DFT results

We ran BEEF-vdW on tetragonal LaMo₂Si₂C (P4/mmm, #123) and found that its unit-cell volume is 98.80 Å³ and its number of formula units Z is 1.
When tetragonal YScPt (P4/nmm, #129) is calculated with DFT (LDA), the cell volume V (6 atoms) is 129.9 Å³.
When orthorhombic ScAlN₂ (Pna2₁, #33) is calculated with hybrid DFT (HSE06), the unit-cell volume is 193.1 Å³ and the number of formula units Z is 4.
When trigonal Ta₄Sb₂AsP (P3̄m1, #164) is calculated with OFR2, the cell volume is 153.3 Å³, the number of formula units Z is 1 and the volume per atom is 19.16 Å³.